[MGGAC] tetragonal AuCo3N [P-4m2, no. 115] (remark: not the ground state): net moment per formula unit = 0.00 μB
[PBEsol] orthorhombic Ir2RuVO8 [Immm, no. 71]: magnetic moment = 0.49 μB/formula unit
[r2SCAN+rVV10] FeNbSe3 [P21/m]: total magnetic moment = 0.00 μB per formula unit
[mBEEF] trigonal Cu2Ni3Co [P3m1, no. 156] (remark: another spin order may be lower): net magnetic moment = 3.73 μB/formula unit
[r2SCAN+rVV10] cubic KCaF3 (potassium calcium trifluoride) [Pm-3m, no. 221]: net moment = 0.00 μB/formula unit
[PBE] WNb2Mo3Co7 [R3m] (remark: another spin order may be lower): magnetic moment per formula unit = 1.88 μB
[r²SCAN] monoclinic W2ScLuN6 [Pc, no. 7]: M_tot = 0.00 μB per formula unit
[r²SCAN] hexagonal Ga3IrTm2 [P6_3/mmc, no. 194] (remark: 4f moments left out): total spin moment per formula unit = 0.00 μB
[r²SCAN] Ti6N [P-31m]: magnetic moment per formula unit = 0.00 μB
[r²SCAN] hexagonal Ir3RuEr2 [P6_3/mmc, no. 194] (remark: 4f moments left out): magnetic moment = 0.00 μB per formula unit
[r2SCAN+U] Ag3NiF7 [C2/m]: M_tot = 0.00 μB per formula unit
[PBE] AcRh [Pm-3m]: net magnetic moment = 0.00 μB/formula unit